Computed values

| crystal | space group | method | result |
|---|---|---|---|
| BiLa₄As₂ | Cmcm | r²SCAN+rVV10 | magnitude of e²qQ/h at the As site 10.7 MHz; highest-frequency As NQR line 5.68 MHz |
| Re₂Gd₂Si₂B | C2/m | r²SCAN | magnitude of e²qQ/h at the B site 2.06 MHz; highest-frequency B NQR line 1.08 MHz |
| FrPH₂ | Pmmn | r²SCAN+rVV10 | magnitude of e²qQ/h at the H site 0.122 MHz; highest-frequency H NQR line 0.097 MHz |
| ZnNiMg₄ | I4/mcm | r²SCAN | magnitude of e²qQ/h at the Zn site 14.7 MHz; highest-frequency Zn NQR line 4.40 MHz |
| RhNi₂MgB | P4/mmm | r²SCAN | magnitude of e²qQ/h at the B site 0.090 MHz; highest-frequency B NQR line 0.045 MHz |
| Sn₂RhMgLa | P4/nmm | r²SCAN | magnitude of e²qQ/h at the Mg site 3.15 MHz; highest-frequency Mg NQR line 0.945 MHz; EFG tensor eigenvalue Vzz for Rh -2.55 ×10²¹ V/m²; EFG asymmetry parameter η at the Rh site 0.00 |
| La₂BC₂ | C2/m | r²SCAN | magnitude of e²qQ/h at the B site 3.00 MHz; highest-frequency B NQR line 1.50 MHz; EFG tensor eigenvalue Vzz for C -1.74 ×10²¹ V/m²; EFG asymmetry parameter η at the C site 0.23 |
| VNi14As | P4/mmm | r²SCAN | magnitude of e²qQ/h at the As site 5.60 MHz; highest-frequency As NQR line 2.80 MHz |
| AlCo₃Sc₂ | R-3m | r²SCAN | magnitude of e²qQ/h at the Co site 9.93 MHz; highest-frequency Co NQR line 2.03 MHz; EFG tensor eigenvalue Vzz for Al -1.58 ×10²¹ V/m²; EFG asymmetry parameter η at the Al site 0.00; magnitude of e²qQ/h at the Al site 5.59 MHz; highest-frequency Al NQR line 1.68 MHz |
| HfHo₃Na₃S₈ | R-3m | r²SCAN | magnitude of e²qQ/h at the Hf site 133 MHz; highest-frequency Hf NQR line 28.6 MHz |
| Hf4NiP | P4/mcc | r²SCAN | magnitude of e²qQ/h at the Ni site 12.4 MHz; highest-frequency Ni NQR line 6.19 MHz; EFG tensor eigenvalue Vzz for P 7.50 ×10²¹ V/m²; EFG asymmetry parameter η at the P site 0.00 |
| Rb₂NaO₈ | C2/m | r²SCAN | magnitude of e²qQ/h at the Na site 1.39 MHz; highest-frequency Na NQR line 0.737 MHz |
| K2Pd3S4 | Fddd | r²SCAN | magnitude of e²qQ/h at the S site 2.98 MHz; highest-frequency S NQR line 1.67 MHz |
| Ru₅VNb₂B₂ | P4/mbm | r²SCAN | magnitude of e²qQ/h at the V site 1.64 MHz; highest-frequency V NQR line 0.351 MHz; EFG tensor eigenvalue Vzz for B -0.08 ×10²¹ V/m²; EFG asymmetry parameter η at the B site 0.22; magnitude of e²qQ/h at the B site 0.083 MHz; highest-frequency B NQR line 0.042 MHz |
| CaTiTaP₃O₁₂ | R3c | r²SCAN+U | magnitude of e²qQ/h at the Ti site 53.6 MHz; highest-frequency Ti NQR line 11.5 MHz; EFG tensor eigenvalue Vzz for Ta -27.5 ×10²¹ V/m²; EFG asymmetry parameter η at the Ta site 0.01; magnitude of e²qQ/h at the Ta site 2106 MHz; highest-frequency Ta NQR line 451 MHz |
| CoNiBi₂O₆ | P2₁/c | r²SCAN+U | magnitude of e²qQ/h at the Ni site 5.36 MHz; highest-frequency Ni NQR line 2.78 MHz; EFG tensor eigenvalue Vzz for Co -1.24 ×10²¹ V/m²; EFG asymmetry parameter η at the Co site 0.16; magnitude of e²qQ/h at the Co site 12.6 MHz; highest-frequency Co NQR line 2.69 MHz |
| RbNa2LiCl4 | Cmcm | r²SCAN+rVV10 | magnitude of e²qQ/h at the Na site 0.636 MHz; highest-frequency Na NQR line 0.318 MHz; EFG tensor eigenvalue Vzz for Li 0.026 ×10²¹ V/m²; EFG asymmetry parameter η at the Li site 0.98; magnitude of e²qQ/h at the Li site 0.025 MHz; highest-frequency Li NQR line 0.014 MHz |
| AlGaAg₂Ca | Imm2 | r²SCAN | magnitude of e²qQ/h at the Ga site 3.19 MHz; highest-frequency Ga NQR line 1.76 MHz; EFG tensor eigenvalue Vzz for Al -0.61 ×10²¹ V/m²; EFG asymmetry parameter η at the Al site 0.91; magnitude of e²qQ/h at the Al site 2.16 MHz; highest-frequency Al NQR line 0.578 MHz |
| RhZn₃Cs₂F₁₂ | R-3m | r²SCAN | magnitude of e²qQ/h at the Zn site 22.8 MHz; highest-frequency Zn NQR line 6.81 MHz; EFG tensor eigenvalue Vzz for Rh -22.3 ×10²¹ V/m²; EFG asymmetry parameter η at the Rh site 0.29 |
| LaCu2ZnAl | I-4m2 | r²SCAN | magnitude of e²qQ/h at the Cu site 8.13 MHz; highest-frequency Cu NQR line 4.66 MHz; EFG tensor eigenvalue Vzz for Zn 0.34 ×10²¹ V/m²; EFG asymmetry parameter η at the Zn site 0.00; magnitude of e²qQ/h at the Zn site 1.01 MHz; highest-frequency Zn NQR line 0.302 MHz |
| C₄H₄ILiO₅ | P2₁/c | r²SCAN+rVV10 | magnitude of e²qQ/h at the I site 1877 MHz; highest-frequency I NQR line 557 MHz |
| BaSr(SeO3)2 | R-3 | r²SCAN | magnitude of e²qQ/h at the Sr site 3.53 MHz; highest-frequency Sr NQR line 0.589 MHz; EFG tensor eigenvalue Vzz for Se -34.3 ×10²¹ V/m²; EFG asymmetry parameter η at the Se site 0.00; EFG tensor eigenvalue Vzz for O 13.5 ×10²¹ V/m²; EFG asymmetry parameter η at the O site 0.12 |
| Y₆BSe₃S₂ | C2/m | r²SCAN | magnitude of e²qQ/h at the S site 0.486 MHz; highest-frequency S NQR line 0.244 MHz |
| Ba₆SrZrB₆O₁₈ | R-3 | r²SCAN | magnitude of e²qQ/h at the Sr site 25.9 MHz; highest-frequency Sr NQR line 4.31 MHz; EFG tensor eigenvalue Vzz for Zr 1.90 ×10²¹ V/m²; EFG asymmetry parameter η at the Zr site 0.00; magnitude of e²qQ/h at the Zr site 8.09 MHz; highest-frequency Zr NQR line 2.43 MHz |